According to DFT-r2SCAN, intermetallic YZrMnAl<sub>3</sub> (No. 186) has a unit cell volume of 225.8 Å³, a number of atoms in the cell of 12 and a volume per atom of 18.82 Å³.

According to DFT-PBEsol, intermetallic LiSr<sub>4</sub>Mg (No. 97) has a unit-cell volume of 511.2 Å³ and a number of formula units Z of 2.

At the DFT-PBEsol level, intermetallic Ag<sub>5</sub>Al<sub>2</sub> (No. 15) shows a cell volume V of 453.9 Å³ and a number of atoms in the cell of 28.

At the PBE0 level, BeSiO3 (Ibam) shows a cell volume V of 424.0 Å³ and a number of formula units Z of 8.

According to DFT-HSE06, AgCuMgSnTe4 (I-4) has a cell volume of 509.3 Å³, a number of formula units Z of 2 and a volume per atom of 31.83 Å³.

At the DFT-r2SCAN level, the lutetium ruthenium oxide Lu<sub>2</sub>Ru<sub>2</sub>O<sub>7</sub> (No. 227) shows a conventional cell volume of 1016 Å³ and a number of formula units Z of 8.

At the LAK level, cubic perovskite SrCsF<sub>3</sub> shows a volume of the conventional unit cell (5 atoms) of 108.6 Å³.

According to r²SCAN+rVV10, the cesium silver plutonium telluride CsAgPuTe<sub>3</sub> (No. 63) has a volume of the conventional unit cell of 855.4 Å³ and a number of atoms in the cell of 24.

At the r²SCAN+rVV10 level, the cesium calcium chloride CsCaCl<sub>3</sub> (No. 194) shows a unit cell volume (Z = 4) of 632.0 Å³.

According to PBEsol+D3, hexagonal La<sub>2</sub>O<sub>3</sub> (No. 164) has a unit cell volume (5 atoms) of 79.11 Å³ and a volume per atom of 15.82 Å³.

At the DFT-HSE06 level, the rubidium tin hydride Rb<sub>2</sub>SnH<sub>6</sub> (No. 164) shows a unit cell volume of 147.3 Å³ and a number of formula units Z of 1.

At the DFT-HSE06 level, Al3BN4 (Cm) shows a cell volume of 147.5 Å³, a number of formula units Z of 2 and a volume per atom of 9.220 Å³.

At the DFT-PBEsol level, PdAuAg2In6 (P2) shows a cell volume V of 217.0 Å³ and a number of formula units Z of 1.

According to rev-vdW-DF2, ZnGeTe<sub>2</sub> (No. 156) has a unit cell volume (4 atoms) of 114.0 Å³ and a volume per atom of 28.51 Å³.

At the DFT-r2SCAN level, the tungsten copper silicide WCuSi (No. 129) shows a cell volume V (Z = 26) of 1038 Å³.

According to r²SCAN+rVV10, C<sub>13</sub>H<sub>13</sub>ClN<sub>2</sub>O<sub>3</sub> (No. 4) has a volume of the conventional unit cell (64 atoms) of 618.2 Å³.